r²SCAN run on monoclinic As1 Bi2 In2 Na2 Sb5 (Pm, no. 6) finished: average volume per atom = 33.6 Å³ per atom
HSE06 run on triclinic Br6 Co1 Mn1 Rb2 (P-1, no. 2) finished: calculated bandgap energy = 3.32 eV